DFT results

r2SCAN+rVV10 run on ordered GeSe₀.₈₇₅S₀.₁₂₅ [P1̄] finished: m_h at 3° to the (001) plane normal = 0.67 m0, hole eff. mass (31° from bc-plane normal) = 1.3 m0, hole effective mass at 30° from the b axis = 1.7 m0
r2SCAN+rVV10 run on C₆H₈CaO₇ [C2/m] finished: closest H–O contact distance = 0.97 Å, closest H–C contact distance = 1.08 Å, closest C–O contact distance = 1.26 Å, closest Ca–O contact distance = 2.36 Å
EAM (force field) run on NiCuAl4 [P-3m1] (remark: doubtful: it relaxed to a cell whose proportions differ from the given one's by over 8%; without LO-TO splitting) finished: highest phonon wavenumber at q = 0 (without LO–TO splitting) = 299 cm-1
HSE12s run on K₃CrH₆(110) slab [Fm3̄m], film thickness 5.9 Å finished: surface ionization potential (IP) = 5.07 eV
rev-vdW-DF2 run on Zn₄SbP₃Cl₄ [Cm] finished: heat of formation = -0.68 eV atom⁻¹
rVV10 run on Hf4MnRh3 [P4/mmm] finished: N(E) within ~0.4 eV of E_F = 0.705 states/eV per atom
r²SCAN run on YSc₃O₆ [P2₁/m] finished: vibrational free energy at 50 K = 67 meV per atom, vibrational free energy at 100 K = 66 meV per atom, vibrational free energy at 200 K = 59 meV per atom, vibrational free energy at 298 K = 46 meV per atom, vibrational free energy at 600 K = -33 meV per atom, vibrational free energy at 1000 K = -193 meV per atom
r2SCAN+rVV10 shifted to the HSE06 gap run on KPbPS₄ [Pnma] finished: n_∞ = 2.33, ε_∞ = 5.44, optical constant n at 589 nm = 2.46, static electronic birefringence = 0.089, birefringence at 589 nm = 0.125, Abbe coefficient = 14
r²SCAN run on Ca₂MgRhO₆ [P2₁/c] finished: computed direct band gap = 0.35 eV
BLYP run on SrIn₂As₂ [P6₃/mmc] finished: V/N = 31.2 A^3/atom
r²SCAN run on Sc11Ir4Sn9 [Cmmm] finished: Sc 3d projected DOS at the Fermi level (states/eV per Sc atom) = 0.50, Ir 5d projected DOS at the Fermi level (states/eV per Ir atom) = 0.34, Sn 5s projected DOS at the Fermi level (states/eV per Sn atom) = 0.045, Sn 5p projected DOS at the Fermi level (states/eV per Sn atom) = 0.26
r²SCAN run on RhPd₄Pt₅ [P4/mmm] finished: ε_2 at 3 eV excluding the intraband (Drude) term = 12, ε_2 at 5 eV excluding the intraband (Drude) term = 4.3
HSE run on Sr4Sb3AsH4 [Cm] finished: computed band-gap energy = 0.78 eV
r2SCAN+rVV10 run on VS₃ [P2₁/m], at T = 300 K finished: lattice contribution to the thermal conductivity = 8.0 W/mK, lattice thermal conductivity without isotope scattering = 8.1 W/mK, polycrystalline lattice thermal conductivity (100 nm grain size) = 5.6 W/mK, lattice component of thermal diffusivity = 4.0 mm²/s, volumetric specific heat at constant volume = 2.00 MJ/(m³ K), heat-capacity-weighted phonon–phonon linewidth in per cent of frequency = 1.9
r²SCAN run on CaZrGeO5 [C2/c] finished: energy above hull (E_hull) = 13 meV per atom, cohesive energy per atom = 6.21 eV atom⁻¹, crystal density = 4.40 g/cc
DFT-LDA run on ordered Zr₀.₈Ti₀.₂C(110) slab [I4/mmm], film thickness 9.2 Å (remark: doubtful: it includes the strain energy of another functional's geometry) finished: surface energy = 1.95 J/m2
r2SCAN+U run on KNi₃AlSi₃O₁₀(OH)₂ [P1] finished: J_s = 0.28 T
SevenNet-0 (machine-learned potential) run on Na4Ta3NbO12 [Im-3m] finished: frequency of the lowest Γ-point optical mode (negative values denote imaginary frequencies) = -110.8 cm-1
r2SCAN+rVV10 run on HgS [P4₂/mnm] finished: ε_2 at 0.5 eV excluding the intraband (Drude) term = 3.0, ε_2 at 0.75 eV excluding the intraband (Drude) term = 2.9, ε_2 at 1 eV excluding the intraband (Drude) term = 2.8, ε_2 at 1.25 eV excluding the intraband (Drude) term = 2.7, ε_2 at 1.5 eV excluding the intraband (Drude) term = 2.7, ε_2 at 2 eV excluding the intraband (Drude) term = 2.8
r2SCAN+U run on BiCr2TiO8 [Cmmm] finished: density of states at the Fermi energy including spin-orbit interaction = 0.20 per eV per atom
r²SCAN run on Ag₂Au₆Sn [C2/m] finished: number of 5p electrons per tin atom in filled states = 2.9, E_F-referenced center of mass of the occupied Sn 5p partial DOS = -4.27 eV
an optimally tuned hybrid with spin-orbit coupling and HSE06's permittivity run on Ca₂InGa₂GeSi₂O₁₂F [P2₁/m], permittivity: HSE06 finished: computed band-gap energy = 6.66 eV
r²SCAN run on YPtZn₄ [Cmcm] finished: V_zz at the Y nucleus = 7.04 ×10²¹ V/m², asymmetry parameter of the electric field gradient at Y = 0.56
r2SCAN with HSE06 band edges run on sillenite-type Bi₁₂SiO₂₀, Sn incorporated on the Bi sublattice finished: full width at half maximum of the emission band at room temperature for electron capture at charge 0 = 0.64 eV